Simulation summary

## NbVB4 (space group #191)
r2SCAN results
logarithmic mean energy of the phonons that couple in r2SCAN: 37.9 meV
London penetration depth without defects in r2SCAN: 37 nm
coherence length without defects in r2SCAN: 208 nm
spread of the superconducting gap over the Fermi surface in r2SCAN: 64 %
product of λ and the phonons' mean square energy in r2SCAN: 1199 meV²

## YB2C2 (space group #127)
r2SCAN results
logarithmic mean energy of the phonons that couple in r2SCAN: 39.0 meV
London penetration depth without defects in r2SCAN: 46 nm
coherence length without defects in r2SCAN: 269 nm
spread of the superconducting gap over the Fermi surface in r2SCAN: 32 %
product of λ and the phonons' mean square energy in r2SCAN: 1462 meV²

## hexagonal vanadium diboride
r2SCAN results
logarithmic mean energy of the phonons that couple in r2SCAN: 43.9 meV
product of λ and the phonons' mean square energy in r2SCAN: 903 meV²